formula; symmetry; theory; result
monoclinic TaV3Cu2; #6; DFT (PBEsol); "unit-cell volume 79.65 Å³; number of atoms in the cell 6"
triclinic Zn12Sn5Si7N24; #1; DFT (r2SCAN); unit-cell volume (48 atoms) 553.0 Å³